First-principles data

Ca5Pd6Sn (space group Immm, orthorhombic); r²SCAN; ε_1 at 633 nm -8.2; imaginary permittivity ε″ at 633 nm 8.9
BaPt2As2 (space group C2/m, monoclinic); r²SCAN; ε_1 at 633 nm 6.0; imaginary permittivity ε″ at 633 nm 16
FrKSb3 (space group Fmmm, orthorhombic); r²SCAN+rVV10; ε_1 at 633 nm 7.2; imaginary permittivity ε″ at 633 nm 3.5
BaMg2AuGe (space group I4mm, tetragonal); r²SCAN; ε_1 at 633 nm 3.4; imaginary permittivity ε″ at 633 nm 27